Ba3Sr4O7 [Immm], holes by HSE06 + spin-orbit coupling -> max. power factor/τ (T = 300 K) 21 ×10¹⁰ W/(m K² s), max. power factor/τ (T = 600 K) 51 ×10¹⁰ W/(m K² s), max. power factor/τ (T = 900 K) 68 ×10¹⁰ W/(m K² s)
RbZnBe3F9 [P-6c2], electrons by HSE06 + spin-orbit coupling -> max. power factor/τ (T = 300 K) 3.2 ×10¹⁰ W/(m K² s), max. power factor/τ (T = 900 K) 18 ×10¹⁰ W/(m K² s)
Cd5ZnO6 [C2/m], electrons by HSE06 + spin-orbit coupling -> max. power factor/τ (T = 300 K) 1.7 ×10¹⁰ W/(m K² s), max. power factor/τ (T = 600 K) 4.7 ×10¹⁰ W/(m K² s), max. power factor/τ (T = 900 K) 8.6 ×10¹⁰ W/(m K² s)
Bi₂O₂S [I4/mmm, tetragonal], n-type conduction by r²SCAN + spin-orbit coupling (remark: The undoped crystal's own electrons and holes change the coefficient by 10 μV/K or more up to 10¹⁸ per cm³ at 900 K, and the second set's often at heavier doping and lower temperature too. Those values hang on the gap, and on giving electrons and holes the same relaxation time. r2SCAN usually makes a gap too narrow. HSE06 gives these bands a gap of 1.27 eV) -> (S²σ/τ)_max at T = 300 K subject to abs(S) ≥ 100 μV/K 2.2 ×10¹⁰ W/(m K² s), (S²σ/τ)_max at T = 600 K subject to abs(S) ≥ 100 μV/K 6.8 ×10¹⁰ W/(m K² s), (S²σ/τ)_max at T = 900 K subject to abs(S) ≥ 100 μV/K 26 ×10¹⁰ W/(m K² s)
GaGeF₅ [Immm, orthorhombic], n-type conduction by r²SCAN + spin-orbit coupling -> max. power factor/τ (T = 300 K) 9.4 ×10¹⁰ W/(m K² s), max. power factor/τ (T = 600 K) 24 ×10¹⁰ W/(m K² s), max. power factor/τ (T = 900 K) 38 ×10¹⁰ W/(m K² s)
ordered Ga₀.₂₅Al₀.₇₅Sb [P4̄3m, cubic], valence-band holes by HSE06 + spin-orbit coupling -> (S²σ/τ)_max at T = 900 K subject to abs(S) ≥ 100 μV/K 31 ×10¹⁰ W/(m K² s)
rock-salt AgBr [Fm-3m], electrons by HSE06 + spin-orbit coupling -> max. power factor/τ (T = 300 K) 1.9 ×10¹⁰ W/(m K² s), max. power factor/τ (T = 600 K) 5.4 ×10¹⁰ W/(m K² s), max. power factor/τ (T = 900 K) 9.7 ×10¹⁰ W/(m K² s)
Si2Se [Cmcm], holes by r²SCAN + spin-orbit coupling (remark: The undoped crystal's own electrons and holes change the coefficient by 10 μV/K or more up to 10¹⁹ per cm³ at 300 K, up to 10²⁰ at 600 K and up to 10²⁰ at 900 K, and the second set's often at heavier doping and lower temperature too. Those values, of which some even have their sign reversed, hang on the gap, and on giving electrons and holes the same relaxation time. r2SCAN usually makes a gap too narrow. HSE06 gives these bands a gap of 0.50 eV) -> max. power factor/τ (T = 300 K) 4.5 ×10¹⁰ W/(m K² s), max. power factor/τ (T = 600 K) 11 ×10¹⁰ W/(m K² s), max. power factor/τ (T = 900 K) 17 ×10¹⁰ W/(m K² s)
Ba₃SnP₃ [P2₁/c, monoclinic], valence-band holes by r²SCAN + spin-orbit coupling (remark: The undoped crystal's own electrons and holes change the coefficient by 10 μV/K or more up to 10¹⁸ per cm³ at 900 K, and the second set's often at heavier doping and lower temperature too. Those values hang on the gap, and on giving electrons and holes the same relaxation time. r2SCAN usually makes a gap too narrow. HSE06 gives these bands a gap of 1.37 eV) -> max. power factor/τ (T = 300 K) 7.8 ×10¹⁰ W/(m K² s), max. power factor/τ (T = 600 K) 16 ×10¹⁰ W/(m K² s), max. power factor/τ (T = 900 K) 20 ×10¹⁰ W/(m K² s)
monazite-type BiPO₄ [P2₁/c, monoclinic], valence-band holes by HSE06 + spin-orbit coupling -> max. power factor/τ (T = 300 K) 14 ×10¹⁰ W/(m K² s), max. power factor/τ (T = 600 K) 27 ×10¹⁰ W/(m K² s), max. power factor/τ (T = 900 K) 32 ×10¹⁰ W/(m K² s)
Y₂Cl₃ [C2/m, monoclinic], valence-band holes by HSE06 + spin-orbit coupling (remark: The holes are so heavy that they may hop rather than move in bands, which the calculation assumes) -> max. power factor/τ (T = 300 K) 8.7 ×10¹⁰ W/(m K² s), max. power factor/τ (T = 600 K) 11 ×10¹⁰ W/(m K² s), max. power factor/τ (T = 900 K) 11 ×10¹⁰ W/(m K² s)
Sr₂Zn₃(PO₄)₂(TeO₃)₂ [P2₁/c, monoclinic], valence-band holes by HSE06 + spin-orbit coupling (remark: The holes are so heavy that they may hop rather than move in bands, which the calculation assumes) -> max. power factor/τ (T = 300 K) 6.7 ×10¹⁰ W/(m K² s), max. power factor/τ (T = 600 K) 5.4 ×10¹⁰ W/(m K² s), max. power factor/τ (T = 900 K) 4.7 ×10¹⁰ W/(m K² s)
BeSnAsP [Cc, monoclinic], n-type conduction by r²SCAN + spin-orbit coupling (remark: The undoped crystal's own electrons and holes change the coefficient by 10 μV/K or more up to 10¹⁸ per cm³ at 900 K, and the second set's often at heavier doping and lower temperature too. Those values hang on the gap, and on giving electrons and holes the same relaxation time. r2SCAN usually makes a gap too narrow. HSE06 gives these bands a gap of 1.34 eV) -> max. power factor/τ (T = 300 K) 8.1 ×10¹⁰ W/(m K² s), max. power factor/τ (T = 600 K) 36 ×10¹⁰ W/(m K² s), max. power factor/τ (T = 900 K) 77 ×10¹⁰ W/(m K² s)
ordered Sr₀.₈Ca₀.₂F₂ [I4/m, tetragonal], valence-band holes by HSE06 + spin-orbit coupling -> max. power factor/τ (T = 300 K) 19 ×10¹⁰ W/(m K² s), max. power factor/τ (T = 600 K) 25 ×10¹⁰ W/(m K² s), max. power factor/τ (T = 900 K) 26 ×10¹⁰ W/(m K² s)
Suzuki-type Li₆MgBr₈, n-type conduction by HSE06 + spin-orbit coupling -> max. power factor/τ (T = 300 K) 2.4 ×10¹⁰ W/(m K² s), max. power factor/τ (T = 600 K) 6.6 ×10¹⁰ W/(m K² s), max. power factor/τ (T = 900 K) 12 ×10¹⁰ W/(m K² s)
CaGaAlSe₄ [P4/nbm, tetragonal], n-type conduction by HSE06 + spin-orbit coupling -> (S²σ/τ)_max at T = 300 K subject to abs(S) ≥ 100 μV/K 9.3 ×10¹⁰ W/(m K² s)